DFT results

| crystal | space group | system | theory | result |
|---|---|---|---|---|
| Cu(BF4)2 | C2/m | (100) surface, ending in F over B, F and 2 F | r²SCAN+rVV10 | moment within spheres of topmost atoms (Cu) 0.77 μB |
| Mn7Pd9 | I4/mmm | (111) surface, ending in Mn7Pd9 over Mn7Pd9 | r2SCAN | moment within spheres of topmost atoms (Mn) 4.24 μB |
| BaMnAsF(1 0 0) surface | P4/nmm, No. 129 | outermost layer BaMnAsF, subsurface BaMnAsF | r2SCAN | moment within spheres of topmost atoms (Mn) 3.98 μB |
| FeNi5(0 1 0) surface | Cmmm, No. 65 | outermost layer 2 Ni, subsurface FeNi | r2SCAN | moment within spheres of topmost atoms (Ni) 0.85 μB; moment within spheres of topmost atoms (Fe) 3.11 μB |
| cubic VFeSb(1 1 0) surface | - | outermost layer VFeSb, subsurface VFeSb | r2SCAN | moment within spheres of topmost atoms (V) 2.25 μB; moment within spheres of topmost atoms (Fe) 2.52 μB |
| MnTe2(0 1 0) surface | Pnnm, No. 58 | outermost layer Te, subsurface Mn | r2SCAN | moment within spheres of topmost atoms (Mn) 4.34 μB |
| EuMo6S8(1 -1 0) surface | P-1, No. 2 | outermost layer a half-occupied layer of S, subsurface S | r2SCAN | moment within spheres of topmost atoms (Eu) 6.67 μB |
| ZrMnP(0 0 1) surface | Pnma, No. 62 | outermost layer Zr, subsurface P | r2SCAN | moment within spheres of topmost atoms (Mn) 3.47 μB |